Computed values

[MACE-MPA-0 (machine-learned potential)] NaCl-type scandium antimonide: volume of the conventional unit cell (Z = 4) = 204.5 Å³
[HSE06+D3] trichloramine (NCl3) (Cmc21): volume of the conventional unit cell = 397.6 Å³, number of atoms in the cell = 16